At the r2SCAN+rVV10 level, cubic gadolinium arsenide (GdAs) (#225) shows an energy above hull of 0.0 meV/atom, a cohesive energy of 5.44 eV/atom, a states at Fermi level of 0.08 per eV per atom, an unenhanced Sommerfeld coefficient of 0.38 mJ/(mol K²) and a density of 7.66 g/cm³.
At the DFT-r2SCAN level, tetragonal dysprosium disulfide (DyS2) (#129) shows an energy above hull of 79 meV/atom, a states at Fermi level of 0.13 per eV per atom, an unenhanced Sommerfeld coefficient of 0.90 mJ/(mol K²) and a density of 6.40 g/cm³. When DyS2 (tetragonal) is measured, the density is 6.48 g/cm³.
At the DFT-r2SCAN level, monoclinic SnPt2Y2 (#15) shows an energy above hull of 69 meV/atom, a cohesive energy of 5.75 eV/atom, a states at Fermi level of 0.54 per eV per atom, an unenhanced Sommerfeld coefficient of 6.40 mJ/(mol K²), a density of 10.44 g/cm³ and a formation energy with spin-orbit coupling of -1.161 eV/atom.
According to r2SCAN+rVV10, Ag2AuSbTe4 (P2/m) has an energy above hull of 37 meV/atom, a cohesive energy of 2.93 eV/atom, a states at Fermi level of 0.35 per eV per atom, an unenhanced Sommerfeld coefficient of 6.48 mJ/(mol K²), a density of 8.24 g/cm³ and a formation energy with spin-orbit coupling of -0.048 eV/atom.